DFT results

hexagonal Nb$_{4}$P$_{2}$O [P$\bar{6}$m2] was studied in r2SCAN meta-GGA, where its unit cell volume (Z = 1) equals 110.1 Å³.

rhombohedral Cd$_{3}$Zn$_{2}$Se$_{2}$Te$_{3}$ [R3m] was studied in DFT (PBEsol), where its unit-cell volume (hexagonal axes, 30 atoms) equals 877.2 Å³.

tetragonal IrRh$_{2}$Pt$_{12}$ [I4/m] was studied in r2SCAN meta-GGA, where its unit-cell volume (30 atoms) equals 451.6 Å³.

Within r2SCAN meta-GGA, orthorhombic Ag$_{8}$SiS$_{6}$ [Pna2$_{1}$] (remark: it relaxed far from the starting structure) is found to have a unit cell volume (Z = 4) of 1189 Å³.

Within SevenNet-l3i5 (machine-learned potential), rhombohedral In$_{5}$GaN$_{6}$ [R3] is found to have a volume of the conventional unit cell (hexagonal axes) of 550.7 Å³ and a number of formula units Z of 3.

cubic FeV$_{2}$O$_{4}$ [Fd$\bar{3}$m] was studied in r2SCAN meta-GGA, where its unit cell volume (Z = 8) equals 588.0 Å³.

Tl3NbF8 [P63mc] was studied in r2SCAN meta-GGA, where its unit cell volume (24 atoms) equals 414.2 Å³.

rhombohedral COSe [R3m] was studied in r²SCAN+D3(BJ), where its conventional cell volume (hexagonal axes) equals 204.0 Å³, its number of atoms in the cell equals 9 and its volume per atom equals 22.67 Å³.

Within r²SCAN+rVV10, trigonal Sn$_{2}$W$_{8}$Se$_{11}$S$_{12}$ [P$\bar{3}$] is found to have a unit cell volume (33 atoms) of 697.0 Å³.

Within r²SCAN+U, KZrVF7 [Pnna] is found to have a unit cell volume of 561.6 Å³ and a number of atoms in the cell of 40.

Within r²SCAN+U+rVV10, AuVCl6 [P-1] is found to have a conventional cell volume (Z = 4) of 806.7 Å³.

Si2CGe [Cm] was studied in CHGNet 0.3.0 (machine-learned potential) (remark: doubtful: it relaxed to a cell whose proportions differ from the given one's by over 8%), where its unit cell volume equals 356.2 Å³ and its number of atoms in the cell equals 24.

monoclinic FrBaVSe$_{4}$ [P2$_{1}$/m] was studied in r²SCAN+rVV10, where its cell volume (Z = 2) equals 465.8 Å³ and its volume per atom equals 33.27 Å³.

Within r2SCAN meta-GGA, tetragonal gadolinium orthovanadate (GdVO$_{4}$) [I4$_{1}$/amd] is found to have a cell volume V (24 atoms) of 330.7 Å³.

TiMoGe4 [F222] was studied in DFT (PBEsol), where its volume of the unit cell (Z = 4) equals 364.7 Å³.

Within PET-OMat-S (machine-learned potential), trigonal Rh$_{3}$CoGa$_{2}$ [P$\bar{3}$m1] is found to have a cell volume V of 81.75 Å³ and a number of formula units Z of 1.

Within PET-OMAD-S (machine-learned potential), tetragonal LiGaSiSe$_{4}$ [I$\bar{4}$] is found to have a unit cell volume (14 atoms) of 338.0 Å³.

cubic antiperovskite Sr$_{3}$NAs was studied in PET-MAD-S 1.6 (machine-learned potential), where its cell volume V (5 atoms) equals 131.2 Å³.

Within PET-OMat-S+D3(BJ) (machine-learned potential), trigonal Ga$_{4}$TeSe$_{2}$S [P3m1] is found to have a cell volume of 200.7 Å³, a number of formula units Z of 1 and a volume per atom of 25.09 Å³.

tetragonal CsLiZnS$_{2}$ [I$\bar{4}$m2] was studied in r2SCAN meta-GGA, where its conventional cell volume equals 231.6 Å³ and its number of formula units Z equals 2.

tetragonal Fe$_{6}$Au$_{2}$Si [I4/mmm] was studied in r2SCAN meta-GGA, where its unit cell volume (Z = 2) equals 232.6 Å³.

Within MACE-MPA-0 (machine-learned potential), orthorhombic KScTi$_{2}$O$_{6}$ [Pmm2] is found to have a cell volume V (Z = 1) of 130.4 Å³.

hexagonal ScB$_{3}$O$_{6}$ [P6$_{3}$/m] was studied in r2SCAN meta-GGA, where its cell volume (20 atoms) equals 258.2 Å³ and its volume per atom equals 12.91 Å³.

tetragonal SrMgAl$_{3}$ [I$\bar{4}$m2] was studied in DFT-LDA, where its unit-cell volume (Z = 2) equals 222.7 Å³.

tetragonal CoPt$_{2}$Sn [P4/mmm] was studied in DFT (PBEsol) (remark: not the ground state), where its conventional cell volume equals 59.68 Å³, its number of atoms in the cell equals 4 and its volume per atom equals 14.92 Å³.

monoclinic K$_{2}$MgPuS$_{4}$ [P2/m] was studied in r2SCAN meta-GGA, where its cell volume equals 197.9 Å³ and its number of formula units Z equals 1.

Within DFT (PBEsol), trigonal cadmium monosulfide (CdS) [P3$_{1}$21] (remark: doubtful) is found to have a volume of the conventional unit cell of 131.8 Å³, a number of atoms in the cell of 6 and a volume per atom of 21.97 Å³.

monoclinic Sr$_{2}$Ca$_{3}$Ni$_{2}$ [C2/m] was studied in r2SCAN meta-GGA, where its cell volume (14 atoms) equals 443.7 Å³.

Ti2BN [P63mc] was studied in r2SCAN meta-GGA, where its unit cell volume equals 163.0 Å³ and its number of atoms in the cell equals 16.

Within r2SCAN meta-GGA, ZrNiRhPd [Pmmm] is found to have a cell volume of 58.96 Å³ and a number of atoms in the cell of 4.

tetragonal Pd$_{15}$PtSn$_{4}$ [P4/mmm] was studied in r2SCAN meta-GGA, where its cell volume equals 316.0 Å³ and its number of formula units Z equals 1.

Within DFT (PBEsol), monoclinic NiTi$_{2}$S$_{2}$Se$_{2}$ [C2/m] is found to have a unit-cell volume (14 atoms) of 227.4 Å³.